First-principles data

r2SCAN with HSE06 band edges run on barium hafnium oxide (Ba2HfO4) in I4/mmm, #139, barium monovacancy, in the growth that favours it most finished: formation energy at the VBM for charge state +2 = 4.21 eV, formation energy at the VBM for charge state -1 = 4.64 eV, formation energy at the VBM for charge state -2 = 5.71 eV
r2SCAN run on Zr6Ir7Ga16 in Fm-3m finished: volume-normalized absorption cross section of a small nanosphere in water (400–700 nm) = 13 μm²/μm³, volume-normalized absorption cross section of a small nanosphere in water (700–1350 nm) = 5.9 μm²/μm³
TM run on LaTlOSe2 in Aem2, #39 finished: cell volume per atom = 23.3 Å³ per atom
r2SCAN run on V7Os intermetallic in I4/mmm, #139 finished: cell volume per atom = 13.2 Å³ per atom
r2SCAN run on MgAg6Au intermetallic in P4/mmm, #123 finished: interband ε_2 at 0.5 eV = 106, interband ε_2 at 0.75 eV = 34, interband ε_2 at 1 eV = 14, interband ε_2 at 1.25 eV = 7.1, interband ε_2 at 1.5 eV = 4.2, interband ε_2 at 2 eV = 2.1
r2SCAN run on yttrium gallium silicide (Y2Ga2Si) in C2/m, #12 finished: d_NN(Ga–Ga) = 2.36 angstrom, d_NN(Ga–Si) = 2.41 angstrom, d_NN(Y–Ga) = 2.96 angstrom, d_NN(Y–Si) = 3.00 angstrom
r2SCAN run on titanium tantalum carbide (Ti4Ta2C5) in C2/m, #12 (remark: metallic, and in good metals electrons carry most of the heat) finished: K/G = 1.35, longitudinal sound velocity = 7.52 km/s, transverse elastic wave velocity v_t = 4.59 km/s, average sound velocity = 5.07 km/s, Debye temperature T_D = 669 K, minimum lattice thermal conductivity = 1.8 W m⁻¹ K⁻¹
r2SCAN run on Sr5Rh14B10 in Fmmm, (013) surface finished: WF = 3.12 eV